DFT results

We ran r2SCAN+rVV10 on triclinic TlNpH2Br8 [No. 2] and found that its V/N is 31 Å3/atom.
We ran Meep, on r2SCAN on tetragonal Fe5GaGe2 [No. 139] and found that its wire-grid polarizer extinction ratio at 365 nm is 25.7 dB and its wire grid polarizer transmission (365 nm) is 65 %.
We ran MGGAC on rhombohedral ordered In0.8Al0.2P0.8Sb0.2 [No. 160] and found that its calculated E_gap is 1.3 eV.
When orthorhombic NbCuZnIn [No. 47] is calculated with r²SCAN, the niobium electric field gradient (Vzz) is -3.40 ×10²¹ V/m², the EFG asymmetry (Nb) is 0.24, the Nb NQCC (absolute value) is 26.3 MHz, the highest Nb NQR frequency is 4.36 MHz, the copper electric field gradient (Vzz) is 4.08 ×10²¹ V/m² and the EFG asymmetry (Cu) is 0.21.
We ran r²SCAN on hexagonal Ba3YIr2O9 [No. 194] and found that its average Ba vibrational frequency ωav is 87 cm-1, its average Y vibrational frequency ωav is 208 cm-1, its average Ir vibrational frequency ωav is 205 cm-1 and its average O vibrational frequency ωav is 389 cm-1.
We ran r²SCAN on V4AlC2S [P-6m2] and found that its ⟨q_Bader⟩(V) is 1.24 e, its ⟨q_Bader⟩(Al) is -0.26 e, its ⟨q_Bader⟩(C) is -1.78 e and its ⟨q_Bader⟩(S) is -1.15 e.
When hexagonal Y3CuSnS7 [No. 173] is calculated with r²SCAN, the band gap pressure coefficient is 27.8 meV/GPa, the calculated change in band gap per unit volumetric strain is -1.76 eV, the calculated hydrostatic deformation potential of the lowest direct gap (dE/d ln V) is -1.77 eV and the bulk modulus −V(∂P/∂V) is 63.2 GPa.
We ran r²SCAN on tetragonal LaIrSn3 [No. 107] and found that its lowest q = 0 optical phonon frequency ν_opt (minus sign if imaginary) is 62.45 cm-1.
We ran r2SCAN+rVV10 on orthorhombic lead sesquioxide (Pb2O3) [No. 63] and found that its C44 is 48.9 GPa, its C55 is 39.3 GPa and its C66 is 14.6 GPa.
We ran r²SCAN on orthorhombic Mg2CuZn [No. 63] and found that its V/N is 17 Å3/atom.
We ran r²SCAN on rhombohedral CdSnF6 [No. 148] and found that its distance to the convex hull is 0.0 meV per atom, its cohesion energy is 3.85 eV per atom, its mass density is 4.78 g/cm3 and its spin-orbit-corrected formation energy per atom is -2.643 eV per atom.
When trigonal Ba3Y2UO9 [No. 164] is calculated with r²SCAN, the effective electron mass in the c direction is 40 m0.
We ran r²SCAN on La5Sc4Sn4 [I4/m] and found that its g(EF) is 0.60 per eV per atom.
When cubic silver chromate (Ag2CrO4) [No. 227] is calculated with r2SCAN with spin–orbit coupling (remark: The undoped crystal's own electrons and holes change the coefficient by 10 μV/K or more up to 10¹⁸ per cm³ at 900 K, and the second set's often at heavier doping and lower temperature too. Those values hang on the gap, and on giving electrons and holes the same relaxation time. r2SCAN usually makes a gap too narrow. HSE06 gives these bands a gap of 2.42 eV), the intrinsic S at T = 900 K (DOS scattering model) is 413 μV K⁻¹.
We ran r²SCAN on tetragonal Mg5Pt2AgIn2 [No. 127] and found that its Pt 5d partial density of states at the Fermi level per eV per Pt atom is 0.21, its Ag 4d partial density of states at the Fermi level per eV per Ag atom is 0.026, its In 5s partial density of states at the Fermi level per eV per In atom is 0.12 and its In 5p partial density of states at the Fermi level per eV per In atom is 0.55.
When rhombohedral ordered InAs0.4Sb0.6 [No. 160] is calculated with PET-OMAD-S (machine-learned potential), the lowest q = 0 optical phonon frequency ν_opt (minus sign if imaginary) is 26.39 cm-1, the Tr(κL)/3 at 300 K is 7.986 W/m·K, the lattice thermal conductivity perpendicular to the c axis at 300 K is 8.465 W/m·K, the lattice thermal conductivity in the c direction at 300 K is 7.029 W/m·K and the average κL at 300 K (isotopically pure) is 8.011 W/m·K.
We ran r2SCAN with HSE06 band edges on F at an interstitial site in anatase titanium dioxide and found that its transition level ε(3+/2+) measured from the VBM is 0.23 eV, its transition level ε(3+/2+) measured down from the CBM is 3.41 eV, its transition level ε(2+/+) measured from the VBM is 0.73 eV, its transition level ε(2+/+) measured down from the CBM is 2.91 eV, its transition level ε(+/-) measured from the VBM is 2.19 eV and its transition level ε(+/-) measured down from the CBM is 1.45 eV.
When orthorhombic Cu4SnS4(001) [No. 62] is calculated with r²SCAN, the work function φ is 5.0 eV.
We ran HSE06 on monoclinic vanadium(III) bromide (VBr3) [No. 15] and found that its calculated smallest valence-to-conduction band separation at the same k-point is 2.61 eV.
We ran HSE06 on HfPtO4 [I41md] and found that its mass density is 10.41 g/cm3, its mean NN distance is 2.004 Å, its lattice parameter a is 6.652 Å, its lattice constant c is 6.309 Å and its Hf-site bond length averaged over the 6 nearest neighbours is 2.057 Å.
We ran r²SCAN on orthorhombic Cu2ZnSnSe2S2(010) [No. 42] (remark: may be polar) and found that its E_surf is 0.5 J m⁻².
When orthorhombic ordered Sr0.5Ca0.5Ag3 [No. 25] is calculated with r²SCAN, the shear modulus μ is 15.9 GPa, the elastic modulus (E) is 42.1 GPa, the transverse contraction ratio is 0.32, the mass density is 7.07 g/cm3, the bulk modulus −V(∂P/∂V) is 35.9 GPa and the universal anisotropy index (5G_V/GR + KV/KR − 6) is 2.2.
We ran r²SCAN on the (10-11) surface of Nb7Fe6 [R-3m] (4.2 Å film) and found that its work function φ is 4.0 eV.
We ran r²SCAN on the (11-1) surface of Ba2SrWO6 [C2/m] (ending in O over 2 Ba, from the bulk band edges) and found that its E_vac − E_VBM is 4.3 eV.
When triclinic C11H13ClN2O5S [No. 2] is calculated with r2SCAN+rVV10, the distance to the convex hull is 374 meV per atom, the cohesion energy is 4.59 eV per atom and the mass density is 1.67 g/cm3.
Experiment gives Ti on SiO2 (amorphous) a Schottky barrier for electrons of 2.7 eV (film, metal-SiO2-Si(100) tunnel diodes, oxide 2-4 nm, mean value, C-V curves). When silica (101) [I-42d] with a hexagonal titanium (0001) overlayer is calculated with r2SCAN+rVV10 with HSE06 band edges (remark: this method failed a lab check: a barrier's change between two metals on one substrate), the n-type Schottky barrier is 2.54 eV and the p-type Schottky barrier is 5.28 eV.
When Nb incorporated on the Zr sublattice in monoclinic zirconia is calculated with r2SCAN with HSE06 band edges, the acceptor ionization energy (0/-) is 4.29 eV.
We ran HSE06 on rhombohedral AcGaF6 [No. 166] (external pressure of 8 GPa) and found that its calculated minimum direct band gap is 9.006 eV.
When Zn2SSe [R3m] (+1% biaxial strain in the (0001) plane) is calculated with r2SCAN-L, the V/N is 22 Å3/atom.
When the (10-10) surface of Mg4RhIrGe2 [P-6m2] (ending in half a plane of Ge over Mg2Rh and, on the other side, ending in half a plane of Ge over Mg2Ir) is calculated with r²SCAN, the mean specific surface energy is 1.28 J m⁻² and the isotropic part of the mean tensile surface stress is 1.4 N/m.
When cubic scandium dodecaboride is calculated with PBEsol, harmonic, the PBEsol frequency of the lowest zone-center optical mode (imaginary given as negative) is -65 cm-1, the PBEsol maximum zone-center phonon frequency without the nonanalytic term is 1110 cm-1, the lowest phonon frequency at cell-doubling q-points (PBEsol, negative if imaginary) is 51 cm-1, the PBEsol frequency of the most unstable phonon mode (negative, or 0 if no mode is unstable) is -92 cm-1 and the upper edge of the PBEsol phonon spectrum is 1110 cm-1.
When ZrNbB4 [P6/mmm] is calculated with r²SCAN, the Bader volume averaged over Zr sites is 11.7 Å3, the Bader volume averaged over Nb sites is 11.5 Å3 and the Bader volume averaged over B sites is 8.8 Å3.